We ran r2SCAN+rVV10 on Ag2HgSiSe3S (Cm, monoclinic) and found that its isochoric specific heat at 298 K is 0.260 J/(g K).
When positive charge carriers (holes) in Li4As2O7 (lithium pyroarsenate) (P-1, triclinic) is calculated with r2SCAN+SOC (remark: The holes are so heavy that they may hop rather than move in bands, which the calculation assumes), the Seebeck coefficient at 300 K (doping 1e+18 per cm³) is 719 μV/K, the Seebeck coefficient at 300 K (doping 1e+19 per cm³) is 521 μV/K, the Seebeck coefficient at 300 K (doping 1e+20 per cm³) is 324 μV/K and the Seebeck coefficient at 300 K (doping 1e+21 per cm³) is 135 μV/K.